Calculated properties

We ran r2SCAN+rVV10 on a titanium disilicide (010) (Cmcm)/ZrRu (110) (Pm3̄m) stack and found that its interfacial work of separation is 3.90 J/m2, its shortest film–substrate distance is 2.40 angstrom and its junction contact potential is 0.97 eV.

We ran DFT-r2SCAN on AlF₃ (space group Im3̄, no. 204) and found that its avg. Bader charge (Al) is 2.66 e and its avg. Bader charge (F) is -0.89 e.

We ran r2SCAN+rVV10 on Sr₂AgAuAs₂ (space group P6̄m2, no. 187) and found that its density of states at the Fermi energy including spin-orbit interaction is 0.017 per eV per atom.

We ran r2SCAN+rVV10 with HSE06 band edges on N on P's site in orthorhombic SiP (space group Cmc21) (site 4a at 0 0.11 0.35, in the growth that favours it most) and found that its defect formation energy at mid-gap is 1.48 eV.

When titanium monosulfide on germanium (110) is calculated with r2SCAN with HSE06 band edges (remark: this method failed its lab check), the electron injection barrier is 0.47 eV and the hole injection barrier is 0.19 eV.

We ran DFT-r2SCAN on Y2CoIrGa4 (space group Amm2) and found that its avg. Bader charge (Y) is 1.68 e, its avg. Bader charge (Co) is -0.75 e, its avg. Bader charge (Ir) is -1.71 e and its avg. Bader charge (Ga) is -0.23 e.

We ran r2SCAN+U on SrCrO2 (space group P4/mmm) and found that its volume per atom is 13.6 Å³ per atom.

We ran DFT-r2SCAN on the (301) surface plane of Na₂CdSnS₄ (space group I4̄, no. 82) and found that its surface energy is 0.44 J/m2.

We ran vdW-DF-cx on AlN (space group F4̄3m, no. 216) (P = 12 GPa) and found that its electron effective mass m* is 0.36 m0.

We ran DFT-r2SCAN on Ba3Rh2In4 (space group C2/m) and found that its D(E_F) is 0.66 per eV per atom.

We ran r2SCAN+D3 on non-crystalline arsenic-selenium (27 at.% As and 73 at.% Se) (remark: a learned potential made the glass) and found that its ΔE_form is 0.00932 eV per atom.

When CsZnFe₂Cl₈ (space group C2/m, no. 12) is calculated with r2SCAN+U+rVV10, the N_3d(E_F) of Zn in states/(eV·Zn atom) is 0.012, the N_3d(E_F) of Fe in states/(eV·Fe atom) is 2.94 and the N_3p(E_F) of Cl in states/(eV·Cl atom) is 0.20.

We ran r2SCAN+rVV10 on Ca2IrGa (space group R3m) and found that its shear modulus of elasticity is 10.9 GPa, its E-modulus is 29.6 GPa, its Poisson's ratio σ is 0.36, its density is 5.06 g cm⁻³, its bulk modulus is 24.8 GPa and its universal anisotropic index is 2.6.

When GaTaO₄ (space group C2/m, no. 12) is calculated with DFT-r2SCAN, the electron effective mass m* is 1.70 m0.

When alpha-quartz GeO₂ (space group P3₁21, no. 152) is calculated with DFT-HSE06, the a-axis lattice constant is 5.065 angstrom, the lattice parameter c is 5.700 angstrom, the density is 4.117 g cm⁻³, the nearest-neighbor distance averaged over all atoms is 1.739 angstrom and the average distance from O to its 2 nearest neighbors is 1.741 angstrom. In experiments on it, a = 4.99, c = 5.65 Å (α, quartz type (C8)) and the density is 4.228 g/cm³ (α-quartz type, 298 K).

We ran DFT-r2SCAN on CaSiF₆ (space group R3̄, no. 148) (remark: doubtful: it relaxed to a cell whose proportions differ from the given one's by over 8%) and found that its energy at which optical absorption first reaches 10 per micrometre is 9.914 eV, its R at 589 nm is 2.463 %, its n at 589 nm is 1.372, its imaginary part of the refractive index at 589 nm is 0.000, its n at 193 nm is 1.432 and its imaginary part of the refractive index at 193 nm is 0.000.